Simulation summary

| Compound | Space group | System | Functional | Remark | Result |
|---|---|---|---|---|---|
| TlMnZrTe3 | Cmcm | - | r2SCAN+rVV10 | - | plasma frequency 1.90 eV; Fermi-surface rms average of vF 3.37 ×10⁵ m/s; interconnect figure of merit ρλ 48.8 ×10⁻¹⁶ Ω m²; minimum plasma energy ħω_p 1.28 eV; maximum plasma frequency 2.26 eV; ρλ along the most favorable axis 32.8 ×10⁻¹⁶ Ω m² |
| YOAt | P4/nmm | - | r2SCAN+rVV10 | - | electron DOS effective mass 4.7 m₀; conduction band effective density of states Nc at room temperature 2.6e+20 cm⁻³; energy distance from the lowest conduction band to the next 0.00 eV; mh 0.55 m₀; hole DOS effective mass 3.2 m₀; effective density of states in the valence band at room temperature 1.4e+20 cm⁻³ |
| CrNi14Al | P4/mmm | - | DFT (r2SCAN) | - | plasma frequency 4.03 eV; Fermi-surface rms average of vF 2.75 ×10⁵ m/s; interconnect figure of merit ρλ 10.8 ×10⁻¹⁶ Ω m²; minimum plasma energy ħω_p 3.34 eV; maximum plasma frequency 4.33 eV; ρλ along the most favorable axis 9.70 ×10⁻¹⁶ Ω m² |
| B5N2P2As | I-4m2 | - | BEEF-vdW | - | frequency of the lowest Γ-point optical mode (negative values denote imaginary frequencies) 158.7 cm^-1 |
| VWMo2 | P4/mmm | - | DFT (r2SCAN) | - | volume 15 Å3/atom |
| Hf6C4P | Cmcm | - | DFT (r2SCAN) | - | imaginary part of the interband dielectric function at 3 eV 13; imaginary part of the interband dielectric function at 5 eV 8.9 |
| Ba2LaInO5 | Cmc2_1 | - | DFT (r2SCAN) | signs depend on the cell's orientation | piezoelectric coefficient d15 5.5 pC/N; piezoelectric coefficient d24 -2.9 pC/N; piezoelectric coefficient d31 -1.1 pC/N; piezoelectric coefficient d32 2.2 pC/N; piezoelectric coefficient d33 0.5 pC/N |
| FeNi3(20-1) slab | C2/m | outermost layer a half layer of Fe, subsurface Ni | DFT (r2SCAN) | - | Δz of surface Fe (positive away from the slab center) -0.12 Å |
| Li2CuBr4 | C2/m | - | DFT (r2SCAN) | - | net spin moment 0.0 μB/atom |
| Hf4Bi2AsP | P-3m1 | - | DFT (r2SCAN) | - | CIE L* 72; colour parameter a* 1; b* value -1; CIELAB chroma C* 2 |
| SrRhTeO6 | P312 | - | DFT (r2SCAN) | - | EFG tensor eigenvalue Vzz for Sr -5.42 ×10²¹ V/m²; asymmetry parameter of the electric field gradient at Sr 0.18; Sr quadrupolar coupling magnitude 40.0 MHz; highest NQR transition frequency for Sr 6.64 MHz; EFG tensor eigenvalue Vzz for Rh -18.4 ×10²¹ V/m²; asymmetry parameter of the electric field gradient at Rh 0.22 |
| BaAl4O7 | Pmn21 | Ba vacancy | hybrid DFT (HSE06) | - | double acceptor level (1−/2−) above Ev 1.25 eV; double acceptor level (1−/2−) below Ec 4.81 eV |
| Hf2PSe2 | R-3m | - | BEEF-vdW | - | bulk modulus 31 GPa |
| La2Zr2O7 | Fd-3m | interstitial Zr, in the growth that favours it most | r2SCAN with HSE06 band edges | further charges may be stable | defect formation energy at the valence band maximum (q = +4) -12.76 eV; defect formation energy at the valence band maximum (q = +3) -8.91 eV; defect formation energy at the valence band maximum (q = +2) -5.05 eV; defect formation energy at the valence band maximum (q = +1) -0.44 eV; defect formation energy at the valence band maximum (q = 0) 3.84 eV; defect formation energy at the valence band maximum (q = -1) 8.24 eV |
| Pt2S3Te | P3m1 | +1.5% biaxial strain in the (0001) plane | rVV10 | - | frequency of the lowest Γ-point optical mode (negative values denote imaginary frequencies) 36.48 cm^-1 |
| Hf2SnSiO8 | Cmm2 | on the lattice of Hf2SnTiO8 | revPBE0 | - | theoretical direct band gap 4.929 eV |
| Ba6Sb3P | P21/c | - | r2SCAN+rVV10 shifted to the HSE06 gap | - | n(589 nm) at 5° from the a axis 3.62; refractive index n for 589 nm light polarised almost normal to the a–b plane 3.82; nb(589 nm) 3.88 |
| Pd3Cu2AgIn2 | R3m | - | hybrid DFT (HSE06) | - | volume 16 Å3/atom |
| ZrSe2 | P-3m1 | temperature: 300 | r2SCAN+rVV10 | - | lattice thermal conductivity along the most conductive direction at room temperature (BTE, r2SCAN) 11.04 W m⁻¹ K⁻¹; κL (avg., isotopically pure, 300 K, r2SCAN-BTE) 8.24 W m⁻¹ K⁻¹; 4-phonon to total scattering rate ratio for heat-carrying modes (phonon BTE, r2SCAN, 300 K) 6.5 %; phonon mean-free-path at a normalised accumulated thermal conductivity of 0.5 at room temperature (Peierls–Boltzmann equation, r²SCAN) 53.2 nm; κph,a (300 K, r2SCAN BTE) 11.04 W m⁻¹ K⁻¹; b-axis lattice thermal conductivity at room temperature from the Boltzmann transport equation with r2SCAN 11.04 W m⁻¹ K⁻¹ |
| PoBiBr | P3m1 | isolated sheet, 1 layer | PET-MAD-S 1.6+D3(BJ) (machine-learned potential) | - | cleavage energy Ecl 0.3 J/m2 |
| ScCu2Al | Fm-3m | - | DFT (r2SCAN) | - | volume 15 Å3/atom |
| Ca2LaNi2 | C2/c | - | DFT (r2SCAN) | - | volume-specific absorption cross-section σ_abs/V of a small sphere in H₂O (400–700 nm) 21 μm²/μm³; volume-specific absorption cross-section σ_abs/V of a small sphere in H₂O (700–1350 nm) 6.2 μm²/μm³ |
| chalcopyrite beryllium silicon nitride | - | N vacancy defect, in the growth that favours it most | r2SCAN with HSE06 band edges | - | defect formation energy E^f for a mid-gap Fermi level 1.42 eV |
| SrLaBi | P4/nmm | - | r2SCAN+rVV10 | - | average interband ε₂ between 800 and 2500 nm 13 |
| Na2PdP2 | Cmcm | no spin | r2SCAN+rVV10 | - | formation enthalpy -0.4 eV per atom |
| C18H8N4Se2Te2 | P-1 | - | r2SCAN+rVV10 | - | wavelength of the dip in R(λ) 490 nm; dip reflectivity R_dip 7 % |
| largely disordered PtTi in contact with HfO2, with 4.5 interfacial O atoms per nm² | - | - | r2SCAN with HSE06 band edges | a learned potential made the glass; doubtful | ΦBp 3.849 eV |
| Y2MnO2Se2 | P-4m2 | - | DFT (r2SCAN) | - | energy above the ground-state hull 17 meV per atom; cohesive energy (E_coh) 5.87 eV per atom; D_calc 5.27 g cm⁻³ |
| junction between In0.5Ga0.5As0.5P0.5 and In0.4375Al0.5625As0.125P0.875, (001) orientation, at the in-plane lattice constant of GaAs | - | - | HSE06+SOC | - | conduction-band edge of In0.4375Al0.5625As0.125P0.875 above that of In0.5Ga0.5As0.5P0.5 0.242 eV; valence-band edge of In0.5Ga0.5As0.5P0.5 above that of In0.4375Al0.5625As0.125P0.875 0.549 eV; theoretical energy gap of In0.5Ga0.5As0.5P0.5 1.32 eV; theoretical energy gap of In0.4375Al0.5625As0.125P0.875 2.11 eV |
| VSbO4 (vanadium antimonate) | P2_1/c | - | DFT (r2SCAN) | - | theoretical minimum direct band gap 0.84 eV; theoretical band-gap energy (incl. SOC) 0.65 eV |
| Sr3Al2WO9 | P-3m1 | mobile electrons | HSE06+SOC | - | thermopower S with 1e+18 carriers/cm³ at room temperature -535 uV/K; thermopower S with 1e+19 carriers/cm³ at room temperature -340 uV/K; thermopower S with 1e+20 carriers/cm³ at room temperature -177 uV/K; thermopower S with 1e+21 carriers/cm³ at room temperature -119 uV/K |
| C6H6BrN5 | P2_1 | - | r2SCAN+rVV10 | - | C 2p orbital occupancy per atom 2.6; carbon 2p band centre (filled states only, valence band top at zero) -5.33 eV; H 1s orbital occupancy per atom 0.6; hydrogen 1s band centre (filled states only, valence band top at zero) -6.61 eV; N 2p orbital occupancy per atom 3.2; nitrogen 2p band centre (filled states only, valence band top at zero) -4.98 eV |